DFT results

Q: What does DFT (r2SCAN) give for intermetallic Fe9Co7 (Pm-3m, #221)?
A: The reflection dip wavelength λ_dip is 490 nm and the reflectance at the dip is 51 %.

Task: estimate the DFT (r2SCAN) result for Sc6In2BO (Fm-3m, #225).
Answer: reflection dip wavelength λ_dip 650 nm and reflectance at the dip 45 %